First-principles data

## tetragonal BiHf₂ (I4/mmm)
DFT (r2SCAN) results
cell volume: 283.1 Å³
number of atoms in the cell: 12
volume per atom: 23.59 Å³

## TlGaSe2 (I4/mcm)
PET-OMAD-S (machine-learned potential) results
cell volume: 405.0 Å³
number of atoms in the cell: 16

## In3GaN4 (Pm)
CHGNet 0.3.0 (machine-learned potential) results
cell volume: 119.1 Å³
number of atoms in the cell: 8

## monoclinic Cs₂F₆NaV (C2/m)
r2SCAN+U results
cell volume: 688.4 Å³
number of atoms in the cell: 40

## tetragonal Ir₄Mn₄P (P4/nmm)
DFT (r2SCAN) results
cell volume: 250.9 Å³
number of formula units Z: 2

## rhombohedral Cd₂Pb₂Se₅Zn (R3m)
DFT-LDA results
cell volume (hexagonal axes): 888.0 Å³
number of atoms in the cell: 30

## tetragonal Ga₂Te₃ (gallium sesquitelluride) (P4₂/mnm)
r2SCAN+rVV10 results
cell volume: 655.6 Å³
number of atoms in the cell: 20

## Fe3Co2Mn (P-3m1)
DFT (PBEsol) results
cell volume (6 atoms): 65.55 Å³